Task: estimate the BEEF-vdW result for Na2Cu2ZrTe4 [C2/m].
Answer: cell volume V 475.8 Å³ and number of atoms in the cell 18

Q: What does r²SCAN give for Ce3EuErN5 [Cm]?
A: The conventional cell volume is 317.4 Å³ and the number of atoms in the cell is 20.

Q: What does PET-OMat-S (machine-learned potential) give for MoAl2 [I4/mmm]?
A: The conventional cell volume (6 atoms) is 92.46 Å³.

Q: What does PET-MAD-S 1.6+D3(BJ) (machine-learned potential) give for BiRhBr6 [C2]?
A: The cell volume (16 atoms) is 489.8 Å³ and the volume per atom is 30.61 Å³.

Task: estimate the r2SCAN+rVV10 result for C7H15B10N [P-1].
Answer: unit-cell volume 580.1 Å³, number of formula units Z 2 and volume per atom 8.790 Å³

Q: What does r2SCAN+rVV10 give for CoTeI [Pmmn]?
A: The unit-cell volume (Z = 2) is 157.5 Å³.

Q: What does AM05 give for BaPt3B [P4mm]?
A: The cell volume (Z = 1) is 84.62 Å³.

Q: What does LDA give for Ti4CO [P2/m]?
A: The volume of the unit cell is 72.20 Å³ and the number of atoms in the cell is 6.

Q: What does r²SCAN give for TaSi2 [I4/mmm]?
A: The cell volume V is 87.01 Å³ and the number of atoms in the cell is 6.

Q: What does r²SCAN give for NiAl5 [I4/mcm]?
A: The unit cell volume is 371.3 Å³ and the number of formula units Z is 4.

Q: What does r2SCAN+rVV10 give for Ta3S4 [P3m1]?
A: The unit-cell volume is 123.5 Å³ and the number of atoms in the cell is 7.

Task: estimate the r2SCAN+rVV10 result for ordered Mg0.5Zn0.5GaAlTeSe3 [P-3m1].
Answer: volume of the conventional unit cell 355.7 Å³ and number of atoms in the cell 14

Task: estimate the revPBE+D3(BJ) result for Cd2SSe [Cm].
Answer: volume of the unit cell 214.2 Å³ and number of formula units Z 2

Task: estimate the GGA-PBE result for ordered Ba0.5Sr0.5HfO3 [Cmmm].
Answer: volume of the conventional unit cell (20 atoms) 290.3 Å³ and volume per atom 14.52 Å³

Q: What does r2SCAN+rVV10 give for KInBrCl [P4mm]?
A: The volume of the conventional unit cell is 132.4 Å³, the number of formula units Z is 1 and the volume per atom is 33.09 Å³.

Task: estimate the r2SCAN0 result for Ca23ZnZr4O32 [Amm2].
Answer: unit cell volume (Z = 2) 1709 Å³